Simulation summary

Crystal & Space group & Theory & Remark & Result \\
\hline
Ba6Te2Se3S & C2/m & r2SCAN+rVV10 & without LO-TO splitting & highest zone-center phonon 168 cm-1 \\
monoclinic CuGaSeS & Cc, No. 9 & r2SCAN meta-GGA & - & electrons per atom (filled shells, Cu 3d) 9.8; band centre from the valence band top (filled shells, Cu 3d) -1.87 eV; electrons per atom (filled shells, Ga 4s) 1.0; band centre from the valence band top (filled shells, Ga 4s) -8.27 eV; electrons per atom (filled shells, Ga 4p) 1.7; electrons per atom (filled shells, Se 4p) 4.6 \\
tetragonal CaPd2Ag & P4/mmm, No. 123 & r2SCAN meta-GGA & metallic, and in good metals electrons carry most of the heat & bulk over shear modulus 2.35; longitudinal sound speed 4.25 km/s; transverse sound speed 2.21 km/s; mean sound speed 2.48 km/s; Debye temperature 283 K; minimum lattice thermal conductivity 0.71 W/(m K) \\
tetragonal ZnBeO2 & I-42d, No. 122 & Boltzmann equation in the hybrid HSE06 & - & share of the lattice thermal conductivity that is tunnelling between modes at 300 K by the Boltzmann equation in HSE06 1.00 %; ratio of the best direction's lattice thermal conductivity to the worst's at 300 K by the Boltzmann equation in HSE06 1.16; lattice thermal conductivity in HSE06 at 300 K in the worst direction 23.8 W/(m K); mean width of the phonons, as a share of their frequency, at 300 K by the Boltzmann equation in HSE06 0.90 %; mean lattice thermal conductivity at 300 K by the Boltzmann equation in HSE06 26.32 W/(m K) \\